First-principles data

- MgCN2 in C2/m: r²SCAN mean linear thermal expansion coefficient at 300 K 10.47 10⁻⁶/K, mean Grüneisen parameter at 300 K 1.262, heat capacity at constant pressure at 300 K 64.60 J/(mol K), entropy at 298.15 K 54.52 J/(mol K)
- Mg14GaSn in P4/mmm: r²SCAN energy above hull 44 meV/atom, cohesive energy 1.91 eV/atom, states at Fermi level 0.34 per eV per atom, unenhanced Sommerfeld coefficient 12.8 mJ/(mol K²), density 2.50 g/cm³, formation energy with spin-orbit coupling -0.035 eV/atom
- Cu2O in I41/amd: r²SCAN isochoric heat capacity (50 K) 24.6 J/(mol K), isochoric heat capacity (100 K) 42.3 J/(mol K), isochoric heat capacity (200 K) 56.7 J/(mol K), isochoric heat capacity (298 K) 64.2 J/(mol K), isochoric heat capacity (600 K) 71.4 J/(mol K), isochoric heat capacity (1000 K) 73.5 J/(mol K); vs measured: Cu2O (Pn-3m): heat capacity = 63.64 J/(mol K)
- InPO4 in I41/amd: GGA-PBEsol mean electronic relative permittivity 3.475, mean linear thermal expansion coefficient at 300 K 6.395 10⁻⁶/K, thermal expansion coefficient across the c axis at 300 K 8.163 10⁻⁶/K, thermal expansion coefficient along the c axis at 300 K 2.858 10⁻⁶/K, mean Grüneisen parameter at 300 K 1.041, heat capacity at constant pressure at 300 K 102.66 J/(mol K)
- SrAg5In in I-4m2: r²SCAN energy above hull 9 meV/atom, cohesive energy 2.85 eV/atom, states at Fermi level 0.36 per eV per atom, unenhanced Sommerfeld coefficient 6.02 mJ/(mol K²), density 8.39 g/cm³
- Li3Sc2HfS6 in C2/m: r²SCAN energy above hull 10 meV/atom, cohesive energy 4.99 eV/atom, states at Fermi level 0.29 per eV per atom, unenhanced Sommerfeld coefficient 8.3 mJ/(mol K²), density 3.77 g/cm³, formation energy with spin-orbit coupling -1.914 eV/atom
- Ba3O2(O2) in C2/m: PET-MAD, harmonic, at constant volume, on a structure that the potential relaxed and DFT didn't harmonic heat capacity at 298 K by a learned potential 156.8 J/(mol K)
- TiSiC2 in P63mc: GGA-PBEsol lowest optical phonon at the zone centre (negative if imaginary) 103.1 cm⁻¹, mean linear thermal expansion coefficient at 300 K 2.239 10⁻⁶/K, mean Grüneisen parameter at 300 K 0.535, heat capacity at constant pressure at 300 K 64.40 J/(mol K), entropy at 298.15 K 52.04 J/(mol K)
- V3S4 in P63/m: r²SCAN vibrational entropy (50 K) 9.1 J/(mol K), vibrational entropy (100 K) 39.9 J/(mol K), vibrational entropy (200 K) 112.0 J/(mol K), vibrational entropy (298 K) 169.4 J/(mol K), vibrational entropy (600 K) 282.8 J/(mol K), vibrational entropy (1000 K) 370.3 J/(mol K)
- HfTiSi2O8 in I-4m2: GGA-PBEsol mean linear thermal expansion coefficient at 300 K 3.402 10⁻⁶/K, mean Grüneisen parameter at 300 K 0.858, heat capacity at constant pressure at 300 K 202.0 J/(mol K), entropy at 298.15 K 175.8 J/(mol K)
- V5MnFe4 in P4/mmm: PBEsol+DMFT electronic heat capacity coefficient γ 124.9 mJ/(mol K²)
- Ru3As2 in P-3m1: PBEsol+DMFT electronic heat capacity coefficient γ 8.860 mJ/(mol K²)
- ordered PdGa0.5Al0.5 in P21: r²SCAN energy above hull 2 meV/atom, cohesive energy 4.45 eV/atom, states at Fermi level 0.25 per eV per atom, unenhanced Sommerfeld coefficient 1.18 mJ/(mol K²), density 8.84 g/cm³
- Sr2AuSb in Fm-3m: GGA-PBEsol lowest optical phonon at the zone centre (negative if imaginary) 44.10 cm⁻¹, mean linear thermal expansion coefficient at 300 K 19.34 10⁻⁶/K, mean Grüneisen parameter at 300 K 1.789, heat capacity at constant pressure at 300 K 101.24 J/(mol K), entropy at 298.15 K 203.12 J/(mol K)
- ordered CuAsSe0.5S0.5 in Pc: PBEsol+DMFT electronic heat capacity coefficient γ 2.475 mJ/(mol K²)
- Zr6Cr3IrPt2 in Cmmm: PBEsol+DMFT electronic heat capacity coefficient γ 40.93 mJ/(mol K²)
- Zr4InSn in P4/mcc: r²SCAN energy above hull 91 meV/atom, cohesive energy 5.11 eV/atom, states at Fermi level 0.72 per eV per atom, unenhanced Sommerfeld coefficient 10.20 mJ/(mol K²), density 7.21 g/cm³, formation energy with spin-orbit coupling -0.376 eV/atom
- SmMgGa in P-62m: r²SCAN energy above hull 0.0 meV/atom, states at Fermi level 0.11 per eV per atom, unenhanced Sommerfeld coefficient 0.75 mJ/(mol K²), density 5.77 g/cm³
- CuMnSnSe4 in Imma: r²SCAN energy above hull 9 meV/atom, cohesive energy 3.45 eV/atom, states at Fermi level 0.28 per eV per atom, unenhanced Sommerfeld coefficient 4.69 mJ/(mol K²), density 5.83 g/cm³, formation energy with spin-orbit coupling -0.521 eV/atom
- VGa in P21/m: r²SCAN energy above hull 0.0 meV/atom, cohesive energy 4.06 eV/atom, states at Fermi level 0.14 per eV per atom, unenhanced Sommerfeld coefficient 0.66 mJ/(mol K²), density 6.96 g/cm³
- Ti2N2S in P-3m1: PET-OMAD-S (machine-learned potential) entropy at 298.15 K 84.90 J/(mol K)
- Ta2RhAuCo2Cd2 in P-4m2: PBEsol+DMFT electronic heat capacity coefficient γ 33.184 mJ/(mol K²)
- BaCr2RuO6 in Cmcm: PET-OMat, harmonic, on a structure that the potential relaxed and DFT didn't ratio of the lowest phonon gap's upper edge to its lower (1 if there is no gap) by a learned potential 1.11, zero-point energy by a learned potential 63.8 meV per atom, vibrational entropy at 298 K by a learned potential 194 J/(mol K)
- CaMn3O(PO4)3 in P21/m: r2SCAN+U vibrational entropy (50 K) 20 J/(mol K), vibrational entropy (100 K) 80 J/(mol K), vibrational entropy (200 K) 214 J/(mol K), vibrational entropy (298 K) 332 J/(mol K), vibrational entropy (600 K) 604 J/(mol K), vibrational entropy (1000 K) 836 J/(mol K)